Calculated properties

| formula | symmetry | system | functional | result |
|---|---|---|---|---|
| FeNi<sub>2</sub>Ga | P4/mmm | at 2.5 gigapascals | PBEsol+DMFT | long-time d-shell moment in the paramagnet (maximum over sites) 2.064 μ_B; largest instantaneous d-shell magnetic moment 2.421 μ_B |
| WTi4C5 | I4/m | - | PBEsol+DMFT | long-time d-shell moment in the paramagnet (maximum over sites) 0.054 μ_B; largest instantaneous d-shell magnetic moment 1.498 μ_B; m*/m<sub>band</sub> 1.044 |